We ran DFT (LDA) on In5GaP6 (space group No. 6) and found that its cell volume V (12 atoms) is 286.8 Å³.

We ran DFT-r2SCAN on Ta5NbSi2 (space group No. 115) and found that its cell volume V is 132.6 Å³, its number of formula units Z is 1 and its volume per atom is 16.57 Å³.

We ran DFT-PBE on LiHTa2O6 (space group No. 146) and found that its cell volume V (hexagonal axes) is 296.5 Å³, its number of formula units Z is 3 and its volume per atom is 9.883 Å³.

We ran DFT-r2SCAN on MnAl3Ge (space group No. 8) and found that its cell volume V is 151.9 Å³, its number of formula units Z is 2 and its volume per atom is 15.19 Å³.